Calculated properties

amorphous Er0.7Si0.3O1.65/1L-WS2 interface by r²SCAN with hybrid band edges (remark: a learned potential made the glass; this method failed its lab check; 4f levels left out) -> conduction band discontinuity ΔEc (positive if higher in Er0.7Si0.3O1.65) 2.783 eV, valence band discontinuity ΔEv (positive if higher in WS2) 1.609 eV